First-principles data

r²SCAN+U predicts that the Gd2 Ni1 O4(101) surface (space group I4/mmm, no. 139) has a surface energy σ of 0.82 J/m2.
DFT (r2SCAN) gives the (110) surface of TaOs (space group Pm-3m) a surface energy σ of 1.97 J/m2.
DFT (r2SCAN) predicts that the Mg2Cu3Si-type Mn2Co3Ge(11-23) surface has a surface energy σ of 2.01 J/m2.
hybrid DFT (HSE06) gives the Cs1 Ga1 Hg2 Te4(001) surface (space group I222, no. 23) (18.9 Å thick film) a surface energy σ of 0.08 J/m2.
DFT (r2SCAN) gives the Co1 Ge1 Rh1(001) surface (space group Cmcm, no. 63) a surface energy σ of 1.51 J/m2.
DFT (r2SCAN) gives the monoclinic LaPO4(011) surface a surface energy σ of 0.62 J/m2.
DFT (PBEsol) predicts that the N1 Np2 Sb1(11-20) surface (space group R-3m, no. 166) (8.3 Å thick film) has a surface energy σ of 1.25 J/m2.
DFT (r2SCAN) gives the (210) surface of MgRe2N4 (space group Pnnm) a surface energy σ of 2.14 J/m2.